DFT results

GeBr2 (space group Pnnm)
functional: optB86b-vdW
unit cell volume: 176.3 Å³
number of formula units Z: 2